PBEsol predicts that HfZrBSi (space group P4/mmm, No. 123) has a volume of the unit cell of 65.81 Å³ and a number of formula units Z of 1.

r2SCAN+rVV10 predicts that Cs3La3HgCd2Se9 (space group Cmcm, No. 63) has a unit cell volume of 2406 Å³, a number of formula units Z of 4 and a volume per atom of 33.41 Å³.

TPSSh predicts that Cu3VS3Te (space group R3m, No. 160) has a volume of the conventional unit cell (hexagonal axes, Z = 3) of 507.3 Å³ and a volume per atom of 21.14 Å³.

r²SCAN gives lithium rhodium hydride (Li2RhH3) (space group Cmmm, No. 65) a volume of the unit cell of 96.72 Å³ and a number of formula units Z of 2.

r²SCAN predicts that Ti3NSe3 (space group P21/m, No. 11) has a unit cell volume (14 atoms) of 240.0 Å³.

GFN1-xTB (tight binding) gives Ga7P3As3Sb (space group R3m, No. 160) a unit cell volume (hexagonal axes) of 1008 Å³ and a number of atoms in the cell of 42.

r²SCAN gives Rh2Ge3Te3 (space group R-3, No. 148) a volume of the unit cell (hexagonal axes) of 2181 Å³, a number of atoms in the cell of 96 and a volume per atom of 22.72 Å³.

PBE+D3 gives TlAgTe2 (space group I-4m2) a conventional cell volume of 225.6 Å³, a number of formula units Z of 2 and a volume per atom of 28.20 Å³.

PBEsol predicts that In3GaP4 (space group R3m) has a conventional cell volume (hexagonal axes) of 577.4 Å³ and a number of formula units Z of 3.

PET-OMAD-S (machine-learned potential) gives PbHg4S3Se2 (space group I4mm, No. 107) a unit cell volume (Z = 2) of 449.9 Å³.

PBEsol+D3(BJ) predicts that Cd3HgSe3Te (space group P3m1, No. 156) has a unit cell volume of 229.5 Å³ and a number of atoms in the cell of 8.

r2SCAN+rVV10 gives copper(I) dicyanamide (CuC2N3) (space group Cmcm, No. 63) a conventional cell volume of 304.6 Å³, a number of formula units Z of 4 and a volume per atom of 12.69 Å³.

r2SCAN+U+rVV10 gives magnesium nickel oxide (Mg3NiO4) (space group Pm-3m, No. 221) a conventional cell volume of 73.60 Å³ and a number of formula units Z of 1.

PBEsol predicts that cesium rubidium indium fluoride (Cs2RbInF4) (space group P2/m, No. 10) has a unit cell volume of 189.4 Å³ and a number of atoms in the cell of 8.

r2SCAN+rVV10 predicts that the Co-Ag compound CoAg7 (space group Fmmm, No. 69) has a cell volume V of 524.6 Å³, a number of atoms in the cell of 32 and a volume per atom of 16.39 Å³.

PBEsol gives Y4CSeS (space group Imma, No. 74) a volume of the unit cell of 645.6 Å³ and a number of formula units Z of 4.